Computed values

| Formula | Symmetry | Functional | Result |
|---|---|---|---|
| ZnAlNO | Pmc2₁, orthorhombic | PET-MAD-S 1.6 (machine-learned potential) | volume of the conventional unit cell (Z = 2) 88.05 Å³; volume per atom 11.01 Å³ |
| intermetallic TiNiPt₂Ga₂ | Amm2, orthorhombic | DFT (PBEsol) | volume of the conventional unit cell (Z = 2) 168.6 Å³ |
| intermetallic NbMo₄ | I4/m, tetragonal | r2SCAN meta-GGA | volume of the conventional unit cell (Z = 2) 160.9 Å³; volume per atom 16.09 Å³ |
| lead indium ruthenium oxide (Pb₃InRu₄O₁₄) | C2, monoclinic | r2SCAN meta-GGA | volume of the conventional unit cell (44 atoms) 546.5 Å³; volume per atom 12.42 Å³ |